Simulation summary

Crystal & Theory & Remark & Allen-Feldman thermal conductivity at 600 K [W/(m K)] \\
\hline
glassy Al0.85Sc0.15O0.6N0.6 & r2SCAN+rVV10 & a learned potential made the glass; this method failed its lab check; its conductivities tend to be low & 1.71 \\